1. monoclinic HZO(001) [ferroelectric hafnia (100)] on ferroelectric orthorhombic hafnium oxide (100): r2SCAN+rVV10 with HSE06 band edges ΔEv (HfZrO₄ relative to HfO₂) 0.08 eV, ΔEc (HfZrO₄ relative to HfO₂) -0.24 eV
2. ordered Mg₀.₄Cd₀.₆Se (space group I4̄m2, #119): r2SCAN with spin–orbit coupling intrinsic a-axis conductivity normalised by the relaxation time τ at 900 K 0.00012 ×10¹⁸ per Ω m s, undoped electrical conductivity over relaxation time along the c axis at 900 K 0.00010 ×10¹⁸ per Ω m s